First-principles data

- phenacite-type Ge₃N₄, interstitial nitrogen: r2SCAN with HSE06 band edges (remark: further charges may be stable) transition level above valence band (+3/+1) 0.84 eV, transition level below conduction band (+3/+1) 2.86 eV, transition level above valence band (+1/0) 1.77 eV, transition level below conduction band (+1/0) 1.93 eV, transition level above valence band (0/-1) 2.08 eV
- Cu2Al2TeSe3 (C2), F on Te's site: hybrid DFT (HSE06) transition level above valence band (+1/-1) 1.52 eV, transition level below conduction band (+1/-1) 0.57 eV
- MoFe₂P₁₂ (Pbcn, orthorhombic), phosphorus-site sulfur, crystallographic site 8d, x/a = 0.2, y/b = 0.03, z/c = 0.5: r2SCAN with HSE06 band edges (remark: further charges may be stable) transition level above valence band (+1/0) 0.62 eV, transition level below conduction band (+1/0) 0.02 eV
- RhSbSe (P2₁3, cubic), hydrogen interstitial: hybrid DFT (HSE06) transition level above valence band (+1/0) 1.14 eV, transition level below conduction band (+1/0) 0.05 eV
- rutile SnO2 (P42/mnm), Sb on Sn's site next to a vacancy of Sn: DFT (r2SCAN) (remark: the host may rearrange around Sb_Sn–v_Sn(0); Sb_Sn–v_Sn can rearrange into a lower defect) transition level above valence band (0/-2) 0.97 eV
- inverse spinel MgGa₂O₄ (Imma, orthorhombic), oxygen-site nitrogen, lattice site 8i, frac. coords [0.24, 0.25, 0.0]: r2SCAN with HSE06 band edges transition level above valence band (+1/0) 1.27 eV, transition level below conduction band (+1/0) 3.28 eV, transition level above valence band (0/-1) 2.52 eV, transition level below conduction band (0/-1) 2.03 eV
- MgZn₄O₅ (P3m1, trigonal), vacant zinc site, 1a position with (x, y, z) = (0, 0, 0.4): hybrid DFT (HSE06) transition level above valence band (0/-1) 0.45 eV, transition level below conduction band (0/-1) 2.27 eV, transition level above valence band (-1/-2) 1.18 eV, transition level below conduction band (-1/-2) 1.55 eV
- delafossite CuRhO2 (R-3m), Dy on Cu's site: r2SCAN with HSE06 band edges (remark: further charges may be stable; 4f levels left out) transition level above valence band (+2/+1) 2.00 eV, transition level below conduction band (+2/+1) 0.25 eV, transition level above valence band (+1/0) 2.19 eV, transition level below conduction band (+1/0) 0.06 eV
- Ga₂GeSe (I4̄2d, tetragonal), hydrogen interstitial: DD-RSH-CAM transition level above valence band (+1/-1) 1.06 eV, transition level below conduction band (+1/-1) 0.28 eV
- antiferrodistortive SrTiO₃, complex formed by a vacant strontium site and a hydrogen interstitial: hybrid DFT (HSE06) (remark: sensitive to the host's soft mode; the perfect host can distort, which the reference lacks; the host may rearrange around v_Sr–H_i(+1)) transition level above valence band (+1/-1) 0.59 eV
- calcite-type InBO₃, boron-site silicon: hybrid DFT (HSE06) transition level above valence band (+1/0) 4.40 eV, transition level below conduction band (+1/0) 0.30 eV
- In₂Ti₂O₇ (C2/m, monoclinic), interstitial oxygen: hybrid DFT (HSE06) transition level above valence band (+2/+1) 0.96 eV, transition level below conduction band (+2/+1) 3.90 eV, transition level above valence band (+1/0) 1.27 eV, transition level below conduction band (+1/0) 3.60 eV, transition level above valence band (0/-2) 2.90 eV, transition level below conduction band (0/-2) 1.96 eV
- orthorhombic ZnSb (Pbca), Sn on Sb's site: DD-RSH-CAM transition level above valence band (0/-1) 0.00 eV, transition level below conduction band (0/-1) 0.58 eV
- Ca₃BN₃ (P4/mmm, tetragonal), interstitial nitrogen: r2SCAN with HSE06 band edges transition level above valence band (+1/0) 0.48 eV, transition level below conduction band (+1/0) 0.85 eV, transition level above valence band (0/-1) 0.70 eV, transition level below conduction band (0/-1) 0.62 eV, transition level above valence band (-1/-2) 0.98 eV, transition level below conduction band (-1/-2) 0.34 eV
- AlVO₄ (C2/m, monoclinic), vanadium-site nickel: r2SCAN with HSE06 band edges (remark: further charges may be stable) transition level above valence band (+2/+1) 1.15 eV, transition level below conduction band (+2/+1) 2.72 eV, transition level above valence band (+1/0) 1.40 eV, transition level below conduction band (+1/0) 2.47 eV
- HfZrO₄ (Pc, monoclinic), complex formed by zirconium-site aluminum and hafnium-site tungsten, alloy in an ordered configuration: hybrid DFT (HSE06) transition level above valence band (-1/-2) 4.67 eV, transition level below conduction band (-1/-2) 0.91 eV, transition level above valence band (-2/-3) 5.09 eV, transition level below conduction band (-2/-3) 0.50 eV